First-principles data

Task: estimate the r2SCAN meta-GGA result for calcium platinum zinc arsenide (Ca3Pt2Zn2As4) in P-3m1, #164.
Answer: ε2^inter(0.5 eV) 3.0, ε2^inter(0.75 eV) 2.6, ε2^inter(1 eV) 2.6, ε2^inter(1.25 eV) 7.8, ε2^inter(1.5 eV) 11 and ε2^inter(2 eV) 6.4

Q: What does r2SCAN meta-GGA give for the Ir-Pd-Pt compound IrPdPt2 in P4/mmm, #123?
A: The ε2^inter(3 eV) is 12 and the ε2^inter(5 eV) is 4.5.

Q: What does r2SCAN meta-GGA give for Ta2Rh9Zn in P4/mmm?
A: The ε2^inter(3 eV) is 30 and the ε2^inter(5 eV) is 8.4.

Task: estimate the r2SCAN meta-GGA result for tin tantalum niobium selenide (Sn2TaNbSe4) in P-6m2, #187.
Answer: ε2^inter(3 eV) 12 and ε2^inter(5 eV) 11

Task: estimate the r2SCAN meta-GGA result for the Mg-In-Ga compound MgIn3Ga4 in C2/m, #12.
Answer: ε2^inter(3 eV) 6.6 and ε2^inter(5 eV) 1.6

Q: What does r2SCAN meta-GGA give for the Ba-Au-In compound Ba2AuIn2 in C2/m, #12?
A: The ε2^inter(3 eV) is 10 and the ε2^inter(5 eV) is 4.3.

Q: What does r2SCAN meta-GGA give for the Mg-Pd-Au compound MgPd3Au4 in C222, #21?
A: The ε2^inter(0.5 eV) is 69, the ε2^inter(0.75 eV) is 34, the ε2^inter(1 eV) is 29, the ε2^inter(1.25 eV) is 20, the ε2^inter(1.5 eV) is 18 and the ε2^inter(2 eV) is 16.

Task: estimate the r2SCAN meta-GGA result for the Ag-Au-Bi compound AgAuBi in F-43m, #216.
Answer: ε2^inter(3 eV) 13 and ε2^inter(5 eV) 5.5

Task: estimate the r2SCAN meta-GGA result for the La-Sc-Zn compound LaSc2Zn3 in P4/mmm, #123.
Answer: ε2^inter(3 eV) 10 and ε2^inter(5 eV) 6.7

Task: estimate the r2SCAN meta-GGA result for the Ba-Ir-Ag-In compound BaIrAgIn2 in P4/mmm, #123.
Answer: ε2^inter(3 eV) 17 and ε2^inter(5 eV) 6.0

Q: What does r2SCAN meta-GGA give for the Ce-Mg-Ni compound CeMgNi4 in F-43m, #216?
A: The ε2^inter(3 eV) is 13 and the ε2^inter(5 eV) is 9.0.

Q: What does r2SCAN meta-GGA give for TlCuSn2S4 in Cmcm?
A: The ε2^inter(0.5 eV) is 28, the ε2^inter(0.75 eV) is 32, the ε2^inter(1 eV) is 23, the ε2^inter(1.25 eV) is 14, the ε2^inter(1.5 eV) is 8.8 and the ε2^inter(2 eV) is 4.4.

Task: estimate the r2SCAN meta-GGA result for Sc4As3Te in P6_3/mmc, #194.
Answer: ε2^inter(3 eV) 12 and ε2^inter(5 eV) 9.0

Task: estimate the r2SCAN meta-GGA result for titanium gallium germanide (Ti2GaGe) in P2_1/m, #11.
Answer: ε2^inter(3 eV) 13 and ε2^inter(5 eV) 12

Q: What does r2SCAN meta-GGA give for the Y-Mg-Zr compound Y3Mg2Zr2 in Cmmm, #65?
A: The ε2^inter(3 eV) is 13 and the ε2^inter(5 eV) is 4.9.

Task: estimate the r2SCAN meta-GGA result for Zr3C2Sb in P63/mmc.
Answer: ε2^inter(3 eV) 11 and ε2^inter(5 eV) 9.0